DFT results

hexagonal Ni2 P1 Te2 (P6₃/mmc); rVV10; unit-cell volume (Z = 2): 202.4 Å³
cubic Ni7 Rh1 (Fm-3m); DFT (r2SCAN); cell volume V (Z = 4): 355.5 Å³
orthorhombic B2 Fe1 (Pnma); DFT (r2SCAN); cell volume (Z = 4): 84.84 Å³
BeAl2GeO6 (Pnma); DFT (r2SCAN); cell volume: 338.8 Å³; number of atoms in the cell: 40